{"formula": "Nb₈Ge", "sg": "Fmmm", "xc": "PET-OMat-S (machine-learned potential)", "formation energy per atom [eV per atom]": -0.06}